Simulation summary

Within DFT (r2SCAN), the (110) surface of CrMn2AlB4 [Pmmm] is found to have a surface energy of 2.17 J/m2.

K₆PbSe₄(10-10) surface [P6₃mc, #186] was studied in DFT (r2SCAN), where its surface energy equals 0.19 J/m2.

Within r2SCAN+rVV10, Na₂LiSb(111) surface [F-43m, #216] is found to have a surface energy of 0.45 J/m2.

CoCuInBi(110) surface [Pmc2₁, #26] (d_slab = 12.9 Å) was studied in WC (remark: doubtful: it includes the strain energy of another functional's geometry), where its surface energy equals 1.04 J/m2.

CoSb₂S₂O₄F₁₂(010) surface [P-1, #2] (terminated by F over F and S) was studied in r2SCAN+U+rVV10, where its surface energy equals 0.15 J/m2.

Within DFT (r2SCAN), LuCoC₂(211) surface [Amm2, #38] (spin-unpolarized) is found to have a surface energy of 2.04 J/m2.

The (10-12) surface of Ca₁₀(AsO₄)₆(O₂) [P-3, #147] was studied in DFT (r2SCAN), where its surface energy equals 0.83 J/m2.

Within DFT (r2SCAN), Zr₆Pb₂O(001) surface [P4/mnc, #128] is found to have a surface energy of 1.35 J/m2.

Within r2SCAN+rVV10, the (111) surface of inverse perovskite Ba3PbO [Pm-3m] (ending in half a plane of O over Ba3Pb) is found to have a surface energy of 0.79 J/m2.

Within r2SCAN+rVV10, C₇H₁₂Li₂O₁₁S(1-10) surface [P-1, #2] (terminated by O over H) is found to have a surface energy of 0.26 J/m2.

MgRuN₂(110) surface [Pna2₁, #33] was studied in DFT (r2SCAN), where its surface energy equals 1.06 J/m2.

Ca₂W₂N₅(001) surface [C2/m, #12] (d_slab = 17.1 Å) was studied in hybrid DFT (HSE06) (remark: doubtful: it includes the strain energy of another functional's geometry), where its surface energy equals 0.75 J/m2.

The (120) surface of AsHS2 [Pna21] was studied in DFT (r2SCAN), where its surface energy equals 0.09 J/m2.

Within PET-OMAD-S (machine-learned potential), ZnHfN₂(11-20) surface [R-3m, #166] (d_slab = 8.3 Å) is found to have a surface energy of 1.39 J/m2.

ScIn₃Al₈Sb₁₂(100) surface [P1, #1] was studied in DFT (r2SCAN), where its surface energy equals 0.65 J/m2.

The (110) surface of GeSeS [I212121] was studied in r2SCAN+rVV10, where its surface energy equals 0.53 J/m2.

CrTa₁₇N₉(31-1) surface [Cm, #8] was studied in DFT (r2SCAN), where its surface energy equals 2.88 J/m2.

Within DFT-PBEsol, hcp Sn(0001) surface [P6₃/mmc, #194] (d_slab = 10.7 Å) is found to have a surface energy of 0.44 J/m2. Measurements on Sn (I41/amd) find a mean surface energy of 0.68 J/m² (at the melting point).

VPt₃(110) surface [Pm-3m, #221] was studied in DFT (r2SCAN), where its surface energy equals 2.32 J/m2.

Within DFT (r2SCAN), Sn₂HgBi₂(001) surface [P-1, #2] (d_slab = 23.0 Å) is found to have a surface energy of 0.44 J/m2.

Ru₂HfGa(111) surface [Fm-3m, #225] was studied in DFT (r2SCAN), where its surface energy equals 2.51 J/m2.

Within DFT (r2SCAN), Hf₆C₅(010) surface [C2/m, #12] (terminated by half a plane of Hf₂C over Hf₂C₂) is found to have a surface energy of 2.66 J/m2.

The (100) surface of PbNb2O6 [C2/c] was studied in DFT (r2SCAN), where its surface energy equals 0.53 J/m2.

Within DFT (r2SCAN), SrYMgTaO₆(011) surface [Pc, #7] is found to have a surface energy of 1.50 J/m2.

LaAuO(101) surface [P4/nmm, #129] (d_slab = 10.6 Å) was studied in MACE-MPA-0+D3(BJ) (machine-learned potential), where its surface energy equals 1.07 J/m2.

Within r2SCAN+rVV10, Pt₂BP₇F₂₄(111) surface [Pm, #6] is found to have a surface energy of 0.11 J/m2.

Ag₂MgSiS₄(011) surface [Pc, #7] was studied in r2SCAN+rVV10 (remark: perhaps lowered by a distortion), where its surface energy equals 0.49 J/m2.

Within DFT (r2SCAN), KHg₂AlTe₄(010) surface [C222₁, #20] is found to have a surface energy of 0.14 J/m2.

Within DFT (r2SCAN), the (012) surface of monoclinic LaTaO4 [P21/c] (ending in O over 2 O) is found to have a surface energy of 0.97 J/m2.

Within DFT (r2SCAN), Cr₃Si₄(112) surface [I4/mmm, #139] (spin-unpolarized) is found to have a surface energy of 2.24 J/m2.

HfOsSi(231) surface [Ima2, #46] was studied in DFT (r2SCAN), where its surface energy equals 2.27 J/m2.

The (010) surface of CaY2Ge4O12 [Cmme] was studied in r2SCAN+rVV10 (remark: may be polar), where its surface energy equals 1.60 J/m2.